Calculated properties

GaOsMoLi in No. 216
functional: PET-MAD-S 1.6 (machine-learned potential)
formation energy: -0.16 eV per atom

NpInFeO₆ in No. 102
functional: r2SCAN+U
formation energy: -2.26 eV per atom

Sn₂InZn₂ in No. 139
functional: PET-OMAD-S (machine-learned potential)
formation energy: 0.08 eV per atom

Mg3HgO4 in Pmm2
functional: DFT-PBEsol
formation energy: -2.02 eV per atom

Be₃CdSe₄ in No. 31
functional: DFT-HSE06
formation energy: -0.85 eV per atom

MgSc(CN2)N in P21/m
functional: DFT-r2SCAN
formation energy: -1.16 eV per atom

Ir₂MgB₂ in No. 70
functional: DFT-r2SCAN
formation energy: -0.49 eV per atom

Cu₂Fe₂Zr₃P₄ in No. 164
functional: DFT-r2SCAN
formation energy: -0.88 eV per atom

GdFeON in Pca21
functional: DFT-r2SCAN
formation energy: -1.82 eV per atom

TiTaInC in P-6m2
functional: r2SCAN+SOC
formation energy: -0.70 eV per atom

AuGeSe₃ in No. 12
functional: r2SCAN+rVV10
formation energy: -0.19 eV per atom

PtAs in No. 164
functional: DFT-r2SCAN
formation energy: -0.40 eV per atom

InPdHfLi in No. 216
functional: DFT-r2SCAN
formation energy: -0.58 eV per atom

In2Ge2Te in I41/amd
functional: r2SCAN+rVV10
formation energy: -0.10 eV per atom

C40 TiSi₂ in No. 180
functional: DFT-r2SCAN
formation energy: -0.51 eV per atom
experiment: TiSi2 (orthorhombic, Fddd): formation enthalpy = -42.9 kcal/mol

NaBaP in F-43m
functional: SCAN
formation energy: -0.92 eV per atom

Sc2Hg2O in Fd-3m
functional: r2SCAN+rVV10
formation energy: -1.51 eV per atom

Sn₂Sr₄SiGe₃ in No. 8
functional: PET-OMat-S (machine-learned potential)
formation energy: -0.53 eV per atom

double perovskite MnNiLa₂O₆ in No. 14
functional: r2SCAN+U
formation energy: -2.84 eV per atom

KRb3Li2Bi2 in Pm
functional: MACE-MPA-0 (machine-learned potential)
formation energy: -0.39 eV per atom

AuCuLa₂ in No. 38
functional: PET-MAD-S 1.6 (machine-learned potential)
formation energy: -0.52 eV per atom

PdRbCsBr₄ in No. 47
functional: r2SCAN+rVV10
formation energy: -1.35 eV per atom

CuScMg₂ in No. 99
functional: DFT-r2SCAN
formation energy: -0.12 eV per atom

EuRbFr₂F₆ in No. 225
functional: DFT-r2SCAN
formation energy: -3.33 eV per atom